At the r2SCAN level, Cu<sub>2</sub>Bi<sub>5</sub>O<sub>12</sub> in C2/m, #12 shows a total magnetic moment per atom of 0.26 μ_B/atom.

According to r2SCAN+rVV10, PbBaNa<sub>2</sub>Sb<sub>2</sub> in Pmc2<sub>1</sub>, #26 has a heat of formation of -0.67 eV atom⁻¹.

According to r2SCAN, CdTl<sub>2</sub>SiTe<sub>4</sub> in I-42m, #121 has a calculated bandgap of 1.06 eV.

According to PBEsol, Sc<sub>2</sub>BC<sub>2</sub> in I4/mmm, #139 (+1.5% biaxial strain in the (001) plane) has an electronic DOS in a window of about ±0.2 eV centered on the Fermi energy of 0.378 states/eV per atom, an energy difference ΔE with respect to the unstrained lattice of 5.684 meV/atom and a half-trace of the in-plane stress tensor (compression negative) of 5.188 GPa.

At the HSE06 level, CuThPO(100) surface in P4/nmm, #129 (3.9 Å film) shows a calculated bandgap of 0.53 eV.

At the r2SCAN level, CoScB in Pnma, #62 shows an orbital-resolved DOS at E<sub>F</sub> for Sc 3d (eV⁻¹ per Sc atom) of 0.36, an orbital-resolved DOS at E<sub>F</sub> for Co 3d (eV⁻¹ per Co atom) of 0.53 and an orbital-resolved DOS at E<sub>F</sub> for B 2p (eV⁻¹ per B atom) of 0.20.

At the MACE-MPA-0+D3(BJ) (machine-learned potential) level, LaAuOS in Cmme shows a Voigt–Reuss–Hill shear modulus of 40.20 GPa, a VRH-averaged elastic modulus E of 104.3 GPa, a Poisson's ratio (Hill) of 0.297, a polycrystalline longitudinal elastic wave velocity v<sub>l</sub> of 4.019 km s⁻¹, an aggregate shear-wave velocity V<sub>S</sub> of 2.161 km s⁻¹ and a Debye temperature from elastic wave velocities of 271.5 K.

According to r2SCAN, CaO2 in Immm has a C11 of 165 GPa, a C12 of 80.5 GPa, a C13 of 68.5 GPa, a C22 of 157 GPa, a C23 of 30.3 GPa and a C33 of 245 GPa.

At the r2SCAN level, Pt<sub>2</sub>Mg<sub>4</sub>CaSr in Amm2, #38 shows an orbital-resolved DOS at E<sub>F</sub> for Sr 4d (eV⁻¹ per Sr atom) of 0.85, an orbital-resolved DOS at E<sub>F</sub> for Ca 3d (eV⁻¹ per Ca atom) of 0.56 and an orbital-resolved DOS at E<sub>F</sub> for Pt 5d (eV⁻¹ per Pt atom) of 0.16.

According to MS2, Ga<sub>2</sub>AgMg<sub>6</sub> in P-62m, #189 (on the lattice of Mg6CuGa2) has a calculated bandgap of 0.00 eV.

At the HSE06+SOC level, free holes in PdK<sub>2</sub>P<sub>2</sub> in Cmcm, #63 shows a Seebeck coefficient α for a doping density of 1e+18/cm³ at 900 K of 769 μV/K, a Seebeck coefficient α for a doping density of 1e+19/cm³ at 900 K of 571 μV/K, a Seebeck coefficient α for a doping density of 1e+20/cm³ at 900 K of 372 μV/K and a Seebeck coefficient α for a doping density of 1e+21/cm³ at 900 K of 174 μV/K.

According to r2SCAN+rVV10, InScCl<sub>4</sub> in Pbcn, #60 has an E above hull of 28 meV/atom, a cohesive energy of 4.00 eV atom⁻¹ and a crystallographic density D<sub>x</sub> of 2.71 g cm⁻³.

According to r2SCAN, TlInCr<sub>2</sub>O<sub>8</sub>·2H<sub>2</sub>O in C2/m, #12 has an E above hull of 0.0 meV/atom, a cohesive energy of 4.25 eV atom⁻¹, a crystallographic density D<sub>x</sub> of 4.41 g cm⁻³ and a formation energy per atom including spin-orbit coupling of -1.505 eV atom⁻¹.

According to r2SCAN, Ga<sub>3</sub>NiSr<sub>2</sub> in Pmm2, #25 has a mean Bader basin volume V<sub>Bader</sub> of Sr of 20.5 Å^3, a mean Bader basin volume V<sub>Bader</sub> of Ni of 23.9 Å^3 and a mean Bader basin volume V<sub>Bader</sub> of Ga of 27.1 Å^3.

At the HSE06 level, melt-quenched amorphous Te<sub>0.44</sub>Ge<sub>0.38</sub>S<sub>0.18</sub> (remark: a learned potential made the glass) shows a calculated E<sub>gap</sub> (excl. tail states) of 1.422 eV.

At the r2SCAN+U level, PuLiRbCl<sub>5</sub> in C2/c, #15 shows an E above hull of 39 meV/atom and a crystallographic density D<sub>x</sub> of 3.35 g cm⁻³.